Crystal; Symmetry; Functional; Remark; Result
tetragonal PbInPt5; P4/mmm, #123; vdW-DF-cx; -; "unit cell volume 127.4 Å³; number of formula units Z 1; volume per atom 18.20 Å³"
hexagonal Ga3RhCa3Ge2; P-62m, #189; r²SCAN; -; cell volume (Z = 1) 180.3 Å³
Cd2GeS4; I-42m; r²SCAN; -; cell volume (14 atoms) 355.6 Å³
monoclinic PdTa2S6; C2/m, #12; PBE+D3(BJ); -; "unit-cell volume (Z = 2) 335.9 Å³; volume per atom 18.66 Å³"
orthorhombic CrLaSe3; Cmcm, #63; r²SCAN; -; "cell volume V (Z = 4) 461.8 Å³; volume per atom 23.09 Å³"
orthorhombic Al3PAs2; Imm2, #44; WC; -; "unit-cell volume 268.8 Å³; number of atoms in the cell 12; volume per atom 22.40 Å³"
orthorhombic TaScO4; Pmn2_1, #31; HSE; -; unit-cell volume (Z = 2) 232.8 Å³
CsRb2TlCl6; R3; HISS; -; "cell volume V (hexagonal axes, 30 atoms) 1117 Å³; volume per atom 37.24 Å³"
ZrW5N6; C2/m; MACE-MPA-0 (machine-learned potential); -; conventional cell volume (24 atoms) 263.7 Å³
L21 TiRu2Ge; -; revPBE+D3; -; volume of the conventional unit cell (Z = 4) 214.6 Å³
orthorhombic AlSr; Pmmn, #59; r²SCAN; -; conventional cell volume (Z = 10) 606.8 Å³
CoCu3In4; P4/mmm; MACE-MPA-0 (machine-learned potential); doubtful: it relaxed to a cell whose proportions differ from the given one's by over 8%; conventional cell volume (8 atoms) 135.6 Å³
trigonal BiCdLiF6; P3, #143; r²SCAN; -; cell volume V (Z = 1) 106.9 Å³
tetragonal NiHfSi2; P4/mmm, #123; revPBE; -; unit-cell volume (4 atoms) 58.31 Å³
orthorhombic CaLi2C; Pmmn, #59; r²SCAN; -; "volume of the unit cell 112.1 Å³; number of atoms in the cell 8"
monoclinic ZnMg4S3Se2; Cm, #8; r²SCAN; -; "unit-cell volume 467.4 Å³; number of formula units Z 2"
monoclinic CdAg2GeTe2Se2; C2, #5; LDA; -; "unit cell volume (16 atoms) 440.0 Å³; volume per atom 27.50 Å³"
orthorhombic SnPbS2; Pmn2_1, #31; r²SCAN+rVV10; -; "cell volume 203.0 Å³; number of atoms in the cell 8"
Mo6AlGe; Pm-3; r²SCAN; -; volume of the conventional unit cell (8 atoms) 120.9 Å³
tetragonal ordered FeSi0.5Ge0.5; P4/mmm, #123; r²SCAN; -; unit cell volume (4 atoms) 43.64 Å³
tetragonal GaAg3Ca; I4mm, #107; GGA-PBEsol; -; "conventional cell volume 202.9 Å³; number of atoms in the cell 10; volume per atom 20.29 Å³"
tetragonal CuNi6Mn; P4/mmm, #123; MACE-MPA-0 (machine-learned potential); -; "unit cell volume 90.35 Å³; number of formula units Z 1"
Sr8CuW3O18; P-1; r²SCAN+U; -; conventional cell volume (60 atoms) 854.4 Å³
half-Heusler ScPdBi; F-43m; MS2; -; "volume of the conventional unit cell (12 atoms) 268.0 Å³; volume per atom 22.33 Å³"
cubic Sn16In16O55Se; P-43m, #215; r²SCAN; -; "volume of the unit cell 1091 Å³; number of atoms in the cell 88"
orthorhombic In5AgY6; Cmmm, #65; GGA-PBEsol; -; "unit cell volume (24 atoms) 603.8 Å³; volume per atom 25.16 Å³"
monoclinic PbSnGe4; Cm, #8; GGA-PBEsol; -; unit cell volume (12 atoms) 328.5 Å³
trigonal W2Nb3TaC3; P3m1, #156; r²SCAN; -; "unit cell volume 121.1 Å³; number of atoms in the cell 9; volume per atom 13.46 Å³"
monoclinic Cu3TlS2; C2/m, #12; GGA-PBEsol; -; "unit-cell volume 413.0 Å³; number of formula units Z 4"
tetragonal TaScSr2O6; P4/mmm, #123; r²SCAN+D3(BJ)-ATM; -; "unit-cell volume 132.1 Å³; number of atoms in the cell 10"
NaPrRuH6; F-43m; GGA-PBEsol; -; unit cell volume (36 atoms) 357.2 Å³
cubic Al2PdLi; Fm-3m, #225; GGA-PBEsol; -; "unit-cell volume 221.1 Å³; number of formula units Z 4; volume per atom 13.82 Å³"